Calculated properties

## galena (lead monosulfide) [Fm-3m]
PBEsol results
cell volume V: 204.8 Å³
number of formula units Z: 4